Within DFT (r2SCAN), the (010) surface of Ba6Si2O (space group P21/c) (ending in Ba over Ba and Si) is found to have a work function of 1.9 eV. The (100) surface of CaCr4C4 (space group I4/m) was studied in DFT (r2SCAN), where its work function equals 2.6 eV. The (001) surface of Fe2NiB (space group I-4) was studied in DFT (r2SCAN), where its work function equals 4.9 eV. Heusler Pd2TiAl(100) (outermost layer half a plane of Pd, subsurface TiAl) was studied in DFT (r2SCAN), where its work function equals 4.2 eV. Within DFT (r2SCAN), eta-TiNi3(10-11) (space group P63/mmc, No. 194) (outermost layer TiNi, subsurface TiNi3) is found to have a work function of 4.6 eV. Within DFT (r2SCAN), CuIn2AsS2(101) (space group I-4m2, No. 119) (outermost layer S, subsurface In) is found to have a work function of 4.8 eV. V2MoAu(101) (space group P4/nmm, No. 129) (9.0 Å film) was studied in DFT (r2SCAN), where its work function equals 4.2 eV. Within hybrid DFT (HSE06), TiNi2(10-10) (space group P63/mmc, No. 194) (8.1 Å film) is found to have a work function of 4.0 eV. ordered AgTe1.5S0.5(001) (space group Cc, No. 9) (outermost layer Te, subsurface Te and S) was studied in r2SCAN+rVV10, where its work function equals 5.5 eV. TiZn(101) (space group P4/mmm, No. 123) (13.5 Å film) was studied in hybrid DFT (HSE06), where its work function equals 4.4 eV. The (101) surface of EuCu4Al8 (space group I4/mmm) (ending in half a plane of Al over EuCu2Al2) was studied in DFT (r2SCAN), where its work function equals 3.9 eV. C36 HfZn2(0001) (outermost layer Hf, subsurface Zn) was studied in DFT (r2SCAN), where its work function equals 3.7 eV.